| Formula | Symmetry | Method | Result |
|---|---|---|---|
| Ca5Ge2P6 | Pbam | r²SCAN | occupation n_4s per Ge atom 1.3; mean energy of the filled germanium 4s states measured from the valence band edge -9.87 eV; occupation n_4p per Ge atom 2.5; occupation n_3p per P atom 4.4; mean energy of the filled phosphorus 3p states measured from the valence band edge -2.29 eV |
| rhombohedral Rb2Mg(TeO3)2 | R-3m | r²SCAN | occupation n_4p per Rb atom 6.0; mean energy of the filled rubidium 4p states measured from the valence band edge -9.20 eV; occupation n_5s per Te atom 1.2; mean energy of the filled tellurium 5s states measured from the valence band edge -7.59 eV; occupation n_5p per Te atom 2.0; mean energy of the filled tellurium 5p states measured from the valence band edge -3.64 eV |
| trigonal SrHgNpBr6 | P312 | r²SCAN+rVV10 | occupation n_5d per Hg atom 10; mean energy of the filled mercury 5d states measured from the valence band edge -4.53 eV; occupation n_6d per Np atom 2.1; occupation n_5f per Np atom 3.9; mean energy of the filled neptunium 5f states measured from the valence band edge -1.74 eV; occupation n_4p per Br atom 5.4 |
| monoclinic Bi2(AsO5)(OH) | Cm | r²SCAN | occupation n_6s per Bi atom 1.8; mean energy of the filled bismuth 6s states measured from the valence band edge -8.29 eV; occupation n_6p per Bi atom 1.3; mean energy of the filled bismuth 6p states measured from the valence band edge -3.58 eV; occupation n_1s per H atom 0.3; mean energy of the filled hydrogen 1s states measured from the valence band edge -5.20 eV |